Calculations on C on Si's site next to Si on C's site in 4H-SiC in P63mc with DFT (r2SCAN) yield an energy of the lowest-lying structure found with net charge 0 and pair distance 3.61 Å, referenced to the closest pair of 2.45 eV.
With DFT (r2SCAN), we obtain for NiZr2C in Cmcm an ε2^inter(3 eV) of 13 and an ε2^inter(5 eV) of 8.4.
Calculations on TiSrBaO4 in I4mm with DFT (r2SCAN) yield a calculated bandgap energy of 2.34 eV.
Calculations on SrZn3 in Pnma with DFT (r2SCAN) yield a reflectance (λ = 450 nm) of 61 %, a reflectance (λ = 550 nm) of 66 %, a reflectance (λ = 633 nm) of 69 % and a reflectance (λ = 650 nm) of 70 %.
With DFT (r2SCAN), we obtain for the (100) surface of CoIr in Pnma (t_film = 9.1 Å) a surface energy of 2.44 J m⁻².
With DFT (r2SCAN), we obtain for AuIr3LaB in P6/mmm a colour parameter L* of 75, a CIELAB a* (+ red, − green) of 7, a b* coordinate in CIELAB colour space of -1 and a C* of 7.
Calculations on AlPt6Y in P4/mmm with DFT (r2SCAN) yield a ⟨q_Bader⟩(Y) of 1.80 e, a ⟨q_Bader⟩(Pt) of -0.65 e and a ⟨q_Bader⟩(Al) of 2.13 e.
Calculations on Cu4Pd3Ir in P4/mmm (at the lattice parameters of IrPd3Zn4) with r²SCAN-L yield a density of states within about 0.2 eV of the Fermi energy of 1.238 states/eV per atom.